First-principles data

When Li2Al2SiGe3O12 (space group P1) is calculated with rigid-ion Morse (force field), the conventional cell volume (20 atoms) is 212.4 Å³. When ordered K2NaP0.5Sb0.5 (space group Amm2) is calculated with r2SCAN, the cell volume is 542.8 Å³ and the number of atoms in the cell is 16. We ran PBEsol on B2 AlRu (space group Pm-3m) and found that its conventional cell volume is 26.37 Å³, its number of atoms in the cell is 2 and its volume per atom is 13.18 Å³. When V3S2 (space group I4/mmm) is calculated with rVV10, the conventional cell volume (10 atoms) is 152.2 Å³. We ran PET-OMAD-S+D3(BJ) (machine-learned potential) on HfLi8O6 (space group R-3) and found that its conventional cell volume (hexagonal axes) is 377.3 Å³, its number of atoms in the cell is 45 and its volume per atom is 8.385 Å³. When PbRbF3 (space group Pnma) is calculated with LDA, the cell volume is 387.2 Å³ and the number of formula units Z is 4. We ran r2SCAN on Ba2FeCu3Ga10 (space group Cm) and found that its cell volume is 596.3 Å³ and its number of formula units Z is 2. When GeSi11 (space group Pmm2) is calculated with MACE-MPA-0 (machine-learned potential), the unit-cell volume is 247.8 Å³, the number of formula units Z is 1 and the volume per atom is 20.65 Å³. We ran PBEsol on PdZn5 (space group P-62m) and found that its volume of the unit cell (Z = 1) is 82.34 Å³. We ran PBEsol on IrBaO3 (space group P63mc) and found that its volume of the conventional unit cell is 145.2 Å³ and its number of atoms in the cell is 10. We ran PBEsol on TiW2SiC4 (space group P3m1) and found that its unit cell volume (Z = 1) is 96.58 Å³. When BaGd2PdO5 (space group P4/mbm) is calculated with PBEsol, the unit cell volume is 250.6 Å³ and the number of formula units Z is 2. We ran r2SCAN on LiMn2Te3 (space group P6322) and found that its unit-cell volume is 288.2 Å³ and its number of formula units Z is 2. We ran r2SCAN+D3(BJ)-ATM on Sr6Te2S3Se (space group C2) and found that its unit cell volume is 743.5 Å³ and its number of formula units Z is 2. When MgZnS2 (space group P-4m2) is calculated with HSE06, the conventional cell volume (4 atoms) is 85.44 Å³. When CuS (space group P63mc) is calculated with r2SCAN, the cell volume V (16 atoms) is 275.9 Å³ and the volume per atom is 17.24 Å³. We ran vdW-DF-cx on ordered Cs0.5Rb0.5Sn2Br5 (space group I422) and found that its unit cell volume is 1038 Å³ and its number of atoms in the cell is 32. When BaC2 (space group C2/c) is calculated with PBEsol, the conventional cell volume (Z = 4) is 270.5 Å³ and the volume per atom is 22.54 Å³. When PtTl2IBr5 (space group I4mm) is calculated with PBEsol, the volume of the conventional unit cell is 548.0 Å³, the number of atoms in the cell is 18 and the volume per atom is 30.44 Å³. We ran PBE on Pt4Pd3Rh (space group I4/mmm) and found that its cell volume V is 244.2 Å³ and its number of formula units Z is 2. When Ge4Te2IBr3 (space group R3m) is calculated with r2SCAN+rVV10, the volume of the unit cell (hexagonal axes) is 870.9 Å³ and the number of formula units Z is 3. When ZnInPt2 (space group Pmmm) is calculated with r2SCAN, the cell volume V (Z = 1) is 63.53 Å³. When CuZr3P (space group Cmcm) is calculated with PBEsol, the cell volume (Z = 4) is 379.4 Å³. We ran r2SCAN on Mg6S5Te (space group C2) and found that its volume of the conventional unit cell (Z = 2) is 582.2 Å³.